DFT results

We ran r2SCAN on L21 Pd2HfIn and found that its formation energy from the elements is -0.74 eV/atom.

When Pd6In2Te [P-62m] is calculated with r2SCAN, the electron occupation of the 5s subshell per tellurium atom is 1.7, the centre of gravity of the occupied Te 5s states with respect to the Fermi energy is -12.74 eV, the electron occupation of the 5p subshell per tellurium atom is 3.9 and the centre of gravity of the occupied Te 5p states with respect to the Fermi energy is -5.20 eV.

We ran r2SCAN+rVV10 on Na4LiPa3Se8 [R-3m] and found that its magnetic moment is 0.25 μB/atom.

We ran r2SCAN on W3MoCr4 [P4/mmm] and found that its W 5d projected DOS at the Fermi level (states/eV per W atom) is 0.22, its Mo 4d projected DOS at the Fermi level (states/eV per Mo atom) is 0.27 and its Cr 3d projected DOS at the Fermi level (states/eV per Cr atom) is 0.59.

We ran r2SCAN on Hf3RhCu2Al3 [P-62m] and found that its principal component of the electric field gradient at the hafnium site is -14.9 ×10²¹ V/m², its asymmetry parameter of the electric field gradient at Hf is 0.01, its Hf NQCC (absolute value) is 1212 MHz, its frequency of the uppermost Hf NQR line is 260 MHz, its principal component of the electric field gradient at the rhodium site is -5.49 ×10²¹ V/m² and its asymmetry parameter of the electric field gradient at Rh is 0.00.

We ran HSE06 on Ba2InIrO6 [Fm-3m] and found that its calculated lowest direct bandgap is 1.29 eV.

We ran r2SCAN on Pt2InGe [Pmmn] and found that its compression modulus is 148 GPa.

When MgBeSn2As4 [I-4] (600 K) is calculated with r2SCAN+rVV10, the cubic force at classical thermal amplitudes (% of harmonic) is 25, the 100 × τ_4ph⁻¹/τ_total⁻¹ for heat-carrying modes is 17 and the percentage contribution of tunneling to thermal conductivity is 1.

When BaCoTeO6 [C2] is calculated with r2SCAN+U, the vibrational Helmholtz free energy at 50 K is 70 meV per atom, the vibrational Helmholtz free energy at 100 K is 68 meV per atom, the vibrational Helmholtz free energy at 200 K is 59 meV per atom, the vibrational Helmholtz free energy at 298 K is 42 meV per atom, the vibrational Helmholtz free energy at 600 K is -44 meV per atom and the vibrational Helmholtz free energy at 1000 K is -212 meV per atom.

We ran HSE06 on Sr2HfZrP4 [P2/m] and found that its calculated energy band gap is 0.00 eV.

When ordered Mg2Si0.5Ge0.5O4 [F-43m] is calculated with r2SCAN, the mass density is 3.988 g/cc, the mean NN distance is 1.812 Å, the a-axis lattice constant is 8.157 Å and the average Mg-site bond length (6 nearest neighbors) is 2.066 Å.

When TbS [Fm-3m] (at 300 K) is calculated with r2SCAN, the Λ_median of heat-carrying phonons is 520 nm, the median group velocity of heat-carrying phonons is 2.9 km/s and the median phonon lifetime (heat-carrying modes) is 170 ps.

When MgCd5Te6 [C222] (+1.5% [010]/[001] shear strain) is calculated with HSE06, the frequency of the lowest Γ-point optical mode (negative values denote imaginary frequencies) is 37.75 cm⁻¹.

When ordered Ba0.25Ca0.75S [P4/mmm] is calculated with r2SCAN+rVV10, the electron density-of-states effective mass is 0.64 m₀, the effective conduction band density of states (300 K) is 1.3e+19 per cm³, the energy separation to the next conduction band is 0.00 eV, the effective mass of holes is 0.78 m₀, the density of states effective mass of holes is 3.1 m₀ and the effective DOS Nv (T = 300 K) is 1.4e+20 per cm³.

When electrons in TcP3 [Pnma] is calculated with r2SCAN + SOC (remark: The undoped crystal's own electrons and holes change the coefficient by 10 μV/K or more up to 10¹⁹ per cm³ at 600 K and up to 10²⁰ at 900 K, and the second set's often at heavier doping and lower temperature too. Those values hang on the gap, and on giving electrons and holes the same relaxation time. r2SCAN usually makes a gap too narrow. HSE06 gives these bands a gap of 0.90 eV), the (PF/τ)_max (300 K) is 21 ×10¹⁰ W/(m K² s), the (PF/τ)_max (600 K) is 55 ×10¹⁰ W/(m K² s) and the (PF/τ)_max (900 K) is 78 ×10¹⁰ W/(m K² s).

We ran r2SCAN with HSE06 band edges on F on O's site in BaSn(PO4)2 [C2/m] (site 4i at 0.31 0 0.88, in the growth that favours it most) and found that its defect formation energy ΔHD,q (q = +1, EF = EV) is -2.80 eV and its defect formation energy ΔHD,q (q = -1, EF = EV) is 5.91 eV.

When Au2IrWSe6 [P-1] is calculated with r2SCAN+rVV10, the formation energy from the elements is -0.30 eV/atom.

When a-Ge49Si8Te29Se14 (at.%) is calculated with r2SCAN+rVV10 (remark: a learned potential made the glass), the ρ is 5.054 g/cc, the tensile modulus is 36.929 GPa, the ⟨CN⟩ is 3.160, the mean bond length is 2.552 Å and the energy of formation is 0.021 eV/atom.

We ran r2SCAN+rVV10 on C8H12N6NiO2S2 [P2_1/c] and found that its electron occupation of the 2p subshell per nitrogen atom is 3.8, its barycentre of the filled part of the N 2p band referenced to the valence band edge Ev is -4.08 eV, its electron occupation of the 1s subshell per hydrogen atom is 0.6, its barycentre of the filled part of the H 1s band referenced to the valence band edge Ev is -5.53 eV, its electron occupation of the 3p subshell per sulfur atom is 2.7 and its barycentre of the filled part of the S 3p band referenced to the valence band edge Ev is -4.73 eV.

We ran r2SCAN+rVV10 with HSE06 band edges on rhombohedral Al2O3(0001) with a rhombohedral AlF3(0001) overlayer, fit 2 and found that its valence-band edge of AlF3 above that of Al2O3 is -4.72 eV and its conduction-band edge of AlF3 above that of Al2O3 is -2.17 eV.

When MgZr2Ni9 [P4/mmm] is calculated with r2SCAN, the bare Drude plasma energy is 2.99 eV, the smallest principal Drude plasma energy ħω_p is 2.56 eV, the lowest volume plasmon energy Ep is 14.71 eV, the Q_LSP (−ε′/ε″) at 633 nm is 0.16, the total solar absorptance of an opaque surface is 39 % and the fraction of daylight transmitted by a 10-nm-thick film is 14 %.

We ran r2SCAN with HSE06 band edges on Co on Pd's site in Ba2CaPd3O6 [Fmmm] (site 8g at 0.33 0 0) (remark: further charges may be stable) and found that its 0–0 transition energy for electron capture starting from charge state +1 is 1.66 eV, its reorganization energy for electron capture by the q = +1 defect is 0.90 eV, its ⟨ħω⟩ (e⁻ capture, initial q = +1) is 40 meV, its HR factor S, lower limit (e⁻ capture, charge state +1) is 22.5 and its vertical emission energy for radiative electron capture by the +1 state is 0.76 eV.

When BaRhAgSn2 [I-4m2] is calculated with r2SCAN, the principal component of the electric field gradient at the barium site is -3.61 ×10²¹ V/m², the asymmetry parameter of the electric field gradient at Ba is 0.00, the Ba NQCC (absolute value) is 20.6 MHz, the frequency of the uppermost Ba NQR line is 10.3 MHz, the principal component of the electric field gradient at the silver site is 2.77 ×10²¹ V/m² and the asymmetry parameter of the electric field gradient at Ag is 0.00.

When electrons in AgHg2AlS4 [I-42m] is calculated with r2SCAN + SOC (remark: The undoped crystal's own electrons and holes change the coefficient by 10 μV/K or more up to 10¹⁸ per cm³ at 900 K, and the second set's often at heavier doping and lower temperature too. Those values hang on the gap, and on giving electrons and holes the same relaxation time. r2SCAN usually makes a gap too narrow. HSE06 gives these bands a gap of 1.55 eV), the thermoelectric power (TEP) at 600 K with doping of 1e+18 per cubic centimetre is -341 μV/K, the thermoelectric power (TEP) at 600 K with doping of 1e+19 per cubic centimetre is -161 μV/K and the thermoelectric power (TEP) at 600 K with doping of 1e+20 per cubic centimetre is -53 μV/K.

When La2Ni3AuSb4 [P-4m2] is calculated with r2SCAN, the bare Drude plasma energy is 3.27 eV, the smallest principal Drude plasma energy ħω_p is 2.91 eV, the lowest volume plasmon energy Ep is 14.39 eV, the total solar absorptance of an opaque surface is 46 %, the fraction of daylight transmitted by a 10-nm-thick film is 28 % and the width of the energy range where the principal components of Re ε differ in sign is 0.00 eV.

When Rb3I2Br [Immm] is calculated with QSGW with the vertex, the quasiparticle band gap from QSGW including vertex corrections is 6.89 eV and the Eg^dir (QSGW + vertex) is 6.89 eV.

When Ni(110) surface (12.2 Å thick) is calculated with r2SCAN, the electron work function is 4.34 eV. As measured, it has a work function of 5.04 eV (fcc, single crystal, (110) face, photoemission).

When orthorhombic BeSiN2 is calculated with r2SCAN, the √⟨u²⟩ per Cartesian component for Be at 0 K is 0.057 Å, the √⟨u²⟩ per Cartesian component for Si at 0 K is 0.037 Å and the √⟨u²⟩ per Cartesian component for N at 0 K is 0.046 Å.

We ran r2SCAN on Rb5GdCr4O16 [P2/m] and found that its on-site magnetic moment m_Gd is 6.87 μB.

We ran r2SCAN on Y3Cu2Au [P-3m1] and found that its width of the energy range where the principal components of Re ε differ in sign is 0.00 eV and its mean imaginary part of the interband dielectric function from 800 to 2500 nm is 30.

When Ba3P2S8 [R-3m] is calculated with r2SCAN+rVV10, the distance to the convex hull is 41 meV per atom, the cohesive energy is 4.43 eV/atom and the mass density is 3.72 g/cc.

When Na2Pd(OH)6 [P-3] is calculated with r2SCAN+rVV10, the electron density-of-states effective mass is 4.9 m₀, the effective conduction band density of states (300 K) is 2.8e+20 per cm³, the energy separation to the next conduction band is 0.02 eV, the effective mass of holes is 4.0 m₀, the density of states effective mass of holes is 6.7 m₀ and the effective DOS Nv (T = 300 K) is 4.4e+20 per cm³.